Compound & Symmetry & Method & Cell volume V [Å³] & Number of formula units Z & Volume per atom [Å³] \\
\hline
Pt5SbSi & P4/mmm & HSEsol & 109.3 & 1 & 15.61 \\